{"formula": "InAl2GeO6", "sg": "R-3", "xc": "r²SCAN+U", "conventional cell volume (hexagonal axes) [Å³]": 693.6, "number of atoms in the cell": 60, "volume per atom [Å³]": 11.56}
{"formula": "IrSbTe", "sg": "P213", "xc": "vdW-DF3-opt1", "conventional cell volume [Å³]": 268.5, "number of formula units Z": 4}